DFT results

Q: What does r2SCAN give for the H interstitial (H_i) in C13Sc3V15 (P2/m, monoclinic)?
A: The binding energy of a single interstitial H atom is 1.21 eV, the relaxation volume of one H interstitial is 0.2 Å^3 and the change in the cell's net magnetic moment due to a single hydrogen interstitial is 0.00 Bohr magnetons.